Simulation summary

1. TaS5 (P21/m): r2SCAN+D4 magnetic moment 0.00 μB/formula unit
2. Nd$_3$AsTe$_3$ (R3c): r2SCAN+rVV10 (remark: 4f moments left out) net magnetic moment 0.00 μB/formula unit
3. Na$_{17}$Nd$_{11}$Bi$_8$O$_{36}$ (Cm): r2SCAN+rVV10 (remark: 4f moments left out) total magnetic moment per formula unit 0.00 μB
4. Mn3Zn2Al (P4/mmm): revPBE (remark: another spin order may be lower) total spin moment 8.40 μB per formula unit
5. YOs$_2$ (Fd$\bar{3}$m): r2SCAN total spin moment 0.00 μB/formula unit
6. marcasite FeTe2 (Pnnm): r2SCAN+D3 total spin moment 0.00 μB/formula unit
7. AgCoHfF$_7$ (Cmcm): r2SCAN (remark: another spin order may be lower) total spin moment 3.0 μB per formula unit
8. NaTi$_2$Cl$_6$ (C2/m): r2SCAN+U magnetic moment 3.00 μB per formula unit